{"formula": "CaP (calcium monophosphide)", "sg": "P-6m2, no. 187", "xc": "r2SCAN + spin-orbit coupling", "valence spin splitting [meV]": 0.00, "conduction spin splitting [meV]": 0.00}
{"formula": "CsKPtP2", "sg": "Cmcm", "xc": "r2SCAN+rVV10 shifted to the HSE06 gap", "calculated onset above band gap [eV]": 0.57, "onset of direct absorption at 10 per μm [eV]": 2.25, "direct absorption at 589 nm [per μm]": 2.6, "efficiency of an ideal solar cell 0.5 μm thick by direct absorption [%]": 19.8}
{"formula": "Ca3SbBO3", "sg": "P63/mmc, no. 194", "case": "point defect Tm_Ca, 2b position, fractional coordinates 0, 0, 0.25", "xc": "r2SCAN with HSE06 band edges", "remark": "further charges may be stable", "zero phonon line (hole capture at charge 0) [eV]": 2.54, "relaxation energy (hole capture at charge 0) [eV]": 0.34, "mean phonon energy (hole capture at charge 0) [meV]": 53, "lower bound on the Huang Rhys factor (hole capture at charge 0)": 6.3, "classical barrier to nonradiative capture (hole capture at charge 0) [eV]": 3.57, "emission peak if radiative (hole capture at charge 0) [eV]": 2.20}
{"formula": "P41212 SiO2(100) on R-3m KNdTe2(10-14)", "xc": "r2SCAN+rVV10 with HSE06 band edges", "remark": "4f levels left out", "valence offset (film less substrate) [eV]": -3.43, "conduction offset (film less substrate) [eV]": 2.54}